orthorhombic Rh2TaScSb2 (Pmn21) | r²SCAN | r2SCAN-calculated gap in the absence of spin-orbit effects 0.86 eV
triclinic C15H17NO4 (P-1) | r²SCAN | r2SCAN-calculated gap in the absence of spin-orbit effects 3.10 eV
rhombohedral CaBaNa2Br6 (R3) | r²SCAN | r2SCAN-calculated gap in the absence of spin-orbit effects 5.25 eV
monoclinic GaTl3K2Br6 (C2/m) | r²SCAN | r2SCAN-calculated gap in the absence of spin-orbit effects 2.69 eV
Cd2SnSiAs4 (I-4) | r²SCAN | r2SCAN-calculated gap in the absence of spin-orbit effects 0.60 eV
K2HfSb2O6 (P-3m1) | r²SCAN | r2SCAN-calculated gap in the absence of spin-orbit effects 3.28 eV
rhombohedral HgRb2GeBr6 (R-3) | r²SCAN | r2SCAN-calculated gap in the absence of spin-orbit effects 0.58 eV
chalcopyrite ZnSiP2 | r²SCAN | r2SCAN-calculated gap in the absence of spin-orbit effects 1.55 eV; vs observed: band gap = 2.2 eV (approximate value)